Computed values

Calculations on C₄Nb₂SiTi (P3m1) (+0.8% [112̄0] uniaxial strain) with DFT-PBEsol (remark: without LO-TO splitting) yield a highest phonon wavenumber at q = 0 (without LO–TO splitting) of 701 cm^-1.

Calculations on MgO₆SiTe (P3̄1c) with DFT-r2SCAN yield a √⟨u²⟩ per Cartesian component for Mg at 0 K of 0.053 angstrom, a √⟨u²⟩ per Cartesian component for Si at 0 K of 0.040 angstrom, a √⟨u²⟩ per Cartesian component for Te at 0 K of 0.028 angstrom and a √⟨u²⟩ per Cartesian component for O at 0 K of 0.050 angstrom.

Calculations on GeMg₄Ru₂Si (P6̄m2) with DFT-r2SCAN yield an elastic tensor component C11 of 207 GPa, an elastic tensor component C12 of 109 GPa, an elastic tensor component C13 of 55.7 GPa, an elastic tensor component C33 of 107 GPa and an elastic tensor component C44 of 58.4 GPa.

Calculations on monoclinic wolframite-type copper tungstate with DFT-r2SCAN yield an elastic tensor component C11 of 220 GPa, an elastic tensor component C12 of 133 GPa, an elastic tensor component C13 of 87.7 GPa, an elastic tensor component C22 of 306 GPa, an elastic tensor component C23 of 112 GPa and an elastic tensor component C33 of 236 GPa.

With DFT-r2SCAN, we obtain for LiAu6In (P-6m2) a L* (CIELAB colour) of 89, an a* of 0.00, a color parameter b* of 18 and a C* value in CIELAB color space of 18.

With r2SCAN+rVV10, we obtain for O₁₃Te₅Y₂ (P1̄) an elastic tensor component C11 of 144 GPa, an elastic tensor component C12 of 23.5 GPa, an elastic tensor component C13 of 16.2 GPa, an elastic tensor component C22 of 96.6 GPa, an elastic tensor component C23 of 17.5 GPa and an elastic tensor component C33 of 80.3 GPa.

With r2SCAN+D3, we obtain for half-Heusler CoSbZr an elastic tensor component C33 of 305 GPa, an elastic tensor component C44 of 75.8 GPa and an elastic tensor component C66 of 75.8 GPa.

Calculations on Fe7Ir (Im-3m) with DFT-r2SCAN yield a bare Drude plasma energy of 5.11 eV, a lowest plasmon excitation energy of 16.06 eV, a −ε1/ε2 at 633 nm of 0.06, a solar absorptance of an opaque sample of 38 %, a VLT (10 nm film) of 22 % and an average interband dielectric loss factor ε″ over the 800–2500 nm band of 36.

With DFT-r2SCAN, we obtain for Ba₂ClN₂ (C2/c) an atomic volume of 23.7 Å³ per atom.

Calculations on Y2BiSbO8 (Cmmm) with PET-OMAD-S (machine-learned potential) yield a frequency of the lowest Γ-point optical mode (negative values denote imaginary frequencies) of 21.57 cm^-1.

Calculations on AgCeKSe₃ (P2₁/m) with r2SCAN+rVV10 yield a band center ε_4f − E_VBM of occupied Ce states of -1.21 eV, an electron occupation of the 4p subshell per selenium atom of 4.6 and a band center ε_4p − E_VBM of occupied Se states of -2.12 eV.

With DFT-PBEsol, we obtain for the (110) GdMg₃ surface (Fm3̄m) (7.7 Å slab) (remark: not the ground state) a mean nearest-neighbour distance of 3.093 angstrom, a height difference between the highest and lowest nuclei in the film of 5.321 angstrom and a minimum distance between any two atoms of 3.030 angstrom.

Calculations on full-Heusler MnRh₂Sn with DFT-r2SCAN yield a mean Bader atomic volume of rhodium of 17.5 Å^3, a mean Bader atomic volume of manganese of 10.7 Å^3 and a mean Bader atomic volume of tin of 15.3 Å^3.

With DFT-HSE06, we obtain for Ge₂MgPb₂S₅ (R3m) a calculated Eg of 0.68 eV.

Calculations on La₂RhZn₂ (C2/m) with DFT-r2SCAN yield an incompressibility of 57 GPa.

With DFT-r2SCAN, we obtain for CaB4O6F2 (P-1) a formation enthalpy of -2.95 eV atom⁻¹.

Calculations on nickel (I4/mmm) with DFT-r2SCAN yield a mean Bader atomic volume of nickel of 10.6 Å^3.

With r2SCAN+U, we obtain for MnO₁₄P₄V (P1) an energy above the convex hull of 28 meV/atom and a calculated density of 2.97 g/cm3.

With r2SCAN+U, we obtain for LaNiO₆Po (C2) a valence band edge splitting ΔEv between spin channels of 0.61 eV and an opposite-spin conduction band edge above the CBM of 0.65 eV.

With DFT (LDA), we obtain for SrPtWO6 (P312) an incompressibility of 110 GPa.

With r2SCAN+rVV10, we obtain for P-3m1 SrMg2N2(10-11) on P63mc CdSe(10-10), fit 2 an interfacial work of separation of 0.779 J/m^2, a d_min (film–substrate) of 2.24 angstrom and an interface dipole potential of -2.07 eV.

With r2SCAN+rVV10, we obtain for CmOBr (P4/nmm) a valence-band separation Ev1 − Ev2 within the VBM spin channel of 0.47 eV.

With DFT-r2SCAN, we obtain for AgCuSn (F4̄3m) a formation enthalpy of 0.09 eV atom⁻¹.

Calculations on Ir₃La₇ (P6₃mc) with DFT-r2SCAN yield a density of states at the Fermi level with spin-orbit coupling of 1.00 per eV per atom and an E_coh (SOC) of 5.23 eV atom⁻¹.

With DFT-HSE06, we obtain for the scandium vacancy (V_Sc) in scandium tellurate (P4₂/mnm) (remark: further charges may be stable) a (+1/0) CTL above the VBM of 1.18 eV, a (+1/0) CTL below the CBM of 3.17 eV, a (0/-3) CTL above the VBM of 1.23 eV and a (0/-3) CTL below the CBM of 3.11 eV.

With r2SCAN+SOC, we obtain for N substituting for C (site 7 of 8) in TaSi7C8 (R3m) (12.5% N) a DOS near EF (about ±0.4 eV) of 0.104 states/eV per atom.

Calculations on a neutral S vacancy in HfTiS2Se2 (C2/m) (36-atom cell) with HSE06+D3(BJ) (remark: doubtful: the run may have ended in a false, metastable or unconverged electronic or spin state) yield a calculated largest gap near EF of 0.804 eV and a calculated HOMO-LUMO gap of 0.000 eV.

With DFT-PBEsol, we obtain for Ca2SiTe4 (Imma) (Imma order with 46% unlike pairs) an atomic volume of 29.7 Å³ per atom.

With DFT-r2SCAN, we obtain for Si₂SrZn₂ (P2₁/m) a real part of the relative permittivity at 633 nm of 14 and an ε″(633 nm) of 18.

With DFT-r2SCAN, we obtain for TiZn (P4/mmm) a formation enthalpy of -0.26 eV atom⁻¹.

Calculations on Ru₂YZr (P4/mmm) with DFT-r2SCAN yield an electronic density of states at the Fermi level N(EF) of 0.38 per eV per atom.

With DFT-r2SCAN, we obtain for the (112̄0) magnesium hexafluorostannate surface (R3̄) (terminated by a half-occupied layer of F, with a half-occupied layer of F and F beneath, from the bulk band edges) a surface ionization potential of 11.49 eV.